orthorhombic Ba$_2$ZnSb$_2$ (010) covered by fcc gold (110), lattice match 2 | r2SCAN+rVV10 (remark: this method failed a lab check: work of separation) | work of separation: 1.43 J/m²
tetragonal strontium tungstate (101) covered by ε-ZnO$_2$H$_2$ (001) | r2SCAN+rVV10 | work of separation: 0.83 J/m² | shortest distance across: 1.97 Å | interface dipole: 2.03 eV
orthorhombic thallium(III) fluoride (101) covered by rhombohedral KHoS$_2$ (0001) | r2SCAN+rVV10 | work of separation: 1.09 J/m² | shortest distance across: 2.56 Å | interface dipole: -5.15 eV
rhombohedral cesium oxide (0001) covered by orthorhombic zirconium monosilicide (001) | r2SCAN+rVV10 (remark: this method failed a lab check: work of separation) | work of separation: 0.418 J/m²
hexagonal ruthenium (0001) covered by trigonal platinum diselenide (0001) | r2SCAN+rVV10 | work of separation: 1.88 J/m² | shortest distance across: 2.44 Å | contact potential: -0.20 eV
iridium (001)/titanium nitride (001) (rock salt structure) interface | r2SCAN+rVV10 | work of separation: 3.49 J/m² | work of adhesion (at most twice the metal's surface energy): 3.49 J/m² | contact angle: 90.9 degrees | spacing: 2.12 Å
I4/m Ti5Se4(110) on Pm-3n Mo3Ge(100) | r2SCAN+rVV10 | work of separation: 1.81 J/m² | shortest distance across: 2.42 Å | contact potential: -0.41 eV
rhombohedral ZnPdF$_6$ (01$\bar{1}$2) covered by fcc rhodium (111) | r2SCAN+rVV10 (remark: this method failed a lab check: work of separation) | work of separation: 2.18 J/m²
trigonal nickel ditelluride (0001) covered by orthorhombic trinickel boride (010) | r2SCAN+rVV10 | work of separation: 2.77 J/m² | shortest distance across: 2.37 Å | contact potential: 0.23 eV
Pm-3m K3AuO(110) on R3m GeTe(11-20) | r2SCAN+rVV10 | work of separation: 0.90 J/m² | shortest distance across: 1.73 Å | interface dipole: -2.97 eV
tetragonal barium calcium tungstate (110) covered by tetragonal CoPt (001) | r2SCAN+rVV10 (remark: this method failed a lab check: work of separation) | work of separation: 1.72 J/m²
hexagonal ruthenium (0001) covered by orthorhombic ruthenium diboride (100) | r2SCAN+rVV10 | work of separation: 4.60 J/m² | shortest distance across: 2.10 Å | contact potential: 0.03 eV
I4/mmm SrGa4(112) on Fm-3m Ag(100) | r2SCAN+rVV10 | work of separation: 1.58 J/m² | shortest distance across: 2.59 Å | contact potential: -0.487 eV
I-42d AgAlS2(101) on F-43m GaAs(110) | r2SCAN+rVV10 | work of separation: 0.57 J/m² | shortest distance across: 2.31 Å | interface dipole: 0.40 eV
P63/mmc RhTe(10-10) on Pm-3m RbAu(110) | r2SCAN+rVV10 (remark: this method failed a lab check: work of separation) | work of separation: 0.818 J/m²
fluorite thorium dioxide (111) covered by tetragonal scandium vanadate (100) | r2SCAN+rVV10 | work of separation: 0.477 J/m² | shortest distance across: 2.68 Å | interface dipole: -0.219 eV